Crystal; Space group; Method; Result
SnHf3C; Cmcm; DFT (r2SCAN); "interband ε2 (3 eV) 16; interband ε2 (5 eV) 10"
IrMnCrV; F-43m; DFT (r2SCAN); "interband ε2 (3 eV) 26; interband ε2 (5 eV) 12"
Co2TaMg; Fm-3m; DFT (r2SCAN); "interband ε2 (3 eV) 23; interband ε2 (5 eV) 8.6"
PtIr2Rh8; C2/m; DFT (r2SCAN); "interband ε2 (3 eV) 15; interband ε2 (5 eV) 3.9"
CuNi4La2Ge3; P-4m2; DFT (r2SCAN); "interband ε2 (0.5 eV) 76; interband ε2 (0.75 eV) 31; interband ε2 (1 eV) 23; interband ε2 (1.25 eV) 21; interband ε2 (1.5 eV) 17; interband ε2 (2 eV) 17"
Cu3AsSeS3; Cm; DFT (r2SCAN); "interband ε2 (0.5 eV) 11; interband ε2 (0.75 eV) 19; interband ε2 (1 eV) 13; interband ε2 (1.25 eV) 9.1; interband ε2 (1.5 eV) 5.8; interband ε2 (2 eV) 6.2"
Fe3Ti5; P4/mmm; DFT (r2SCAN); "interband ε2 (0.5 eV) 53; interband ε2 (0.75 eV) 32; interband ε2 (1 eV) 28; interband ε2 (1.25 eV) 29; interband ε2 (1.5 eV) 27; interband ε2 (2 eV) 35"
In2Sc6B; Fm-3m; DFT (r2SCAN); "interband ε2 (3 eV) 13; interband ε2 (5 eV) 11"
PdSr2As3; Fmmm; r2SCAN+rVV10; "interband ε2 (0.5 eV) 9.8; interband ε2 (0.75 eV) 18; interband ε2 (1 eV) 8.7; interband ε2 (1.25 eV) 7.4; interband ε2 (1.5 eV) 8.3; interband ε2 (2 eV) 11"
Ti5S4; I4/m; DFT (r2SCAN); "interband ε2 (3 eV) 7.7; interband ε2 (5 eV) 4.9"
Sn2Ni2Zr; P4/nmm; DFT (r2SCAN); "interband ε2 (0.5 eV) 50; interband ε2 (0.75 eV) 39; interband ε2 (1 eV) 26; interband ε2 (1.25 eV) 24; interband ε2 (1.5 eV) 22; interband ε2 (2 eV) 20"
GaAuPd2Sc4; R-3m; DFT (r2SCAN); "interband ε2 (0.5 eV) 86; interband ε2 (0.75 eV) 36; interband ε2 (1 eV) 16; interband ε2 (1.25 eV) 9.7; interband ε2 (1.5 eV) 7.5; interband ε2 (2 eV) 7.7"
AgTeSe2; Pmn21; r2SCAN+rVV10; "interband ε2 (0.5 eV) 6.0; interband ε2 (0.75 eV) 7.2; interband ε2 (1 eV) 5.8; interband ε2 (1.25 eV) 5.6; interband ε2 (1.5 eV) 5.9; interband ε2 (2 eV) 6.4"
RhNi4Mo; F-43m; DFT (r2SCAN); "interband ε2 (0.5 eV) 121; interband ε2 (0.75 eV) 100; interband ε2 (1 eV) 85; interband ε2 (1.25 eV) 81; interband ε2 (1.5 eV) 61; interband ε2 (2 eV) 41"
Au6La5Sr; Cmmm; DFT (r2SCAN); "interband ε2 (3 eV) 3.7; interband ε2 (5 eV) 8.4"
ZnYSi; P63/mmc; DFT (r2SCAN); "interband ε2 (3 eV) 11; interband ε2 (5 eV) 10"